First-principles data

Crystal, Symmetry, Method, Result
Rh4SnAs3, "Imm2, #44", r2SCAN meta-GGA, As 4s orbital occupancy per atom 1.6; band center ε_4s − EF of occupied As states -12.21 eV; As 4p orbital occupancy per atom 3.3; band center ε_4p − EF of occupied As states -4.74 eV
Sn2Te5, "C2/m, #12", r²SCAN+rVV10, area-normalized exfoliation energy 24.3 meV/Å^2